DFT results

| Crystal | Functional | Specific interfacial energy [J/m²] |
|---|---|---|
| ScAl3 on AlN(000-1) | r2SCAN meta-GGA | 1.87 |
| Si (100)/ErGa₃ interface | r2SCAN meta-GGA | 0.82 |
| Ga₂AsSb (001)/Mg₂Au interface | r2SCAN meta-GGA | 0.48 |
| InGaAs₂ (001)/ZrC interface | r2SCAN meta-GGA | 0.28 |
| MgRh on α-Ga2O3(11-20) | r2SCAN meta-GGA | -0.52 |
| AlGaN₂ (0001)/W₂B interface | r2SCAN meta-GGA | 2.54 |
| Nb3Au2 on GaAs(110) | r2SCAN meta-GGA | 0.57 |
| CdS (0001̄)/Ca interface | r2SCAN meta-GGA | -4.98 |
| 4H-SiC (0001̄)/HfGe interface | r2SCAN meta-GGA | 1.78 |
| GaAs (100)/Cd interface | r2SCAN meta-GGA | 0.58 |
| Cd₂SeTe (110)/Al interface | r2SCAN meta-GGA | 0.664 |
| β-Ga₂O₃ (100)/TiIr₃ interface | r2SCAN meta-GGA | 1.35 |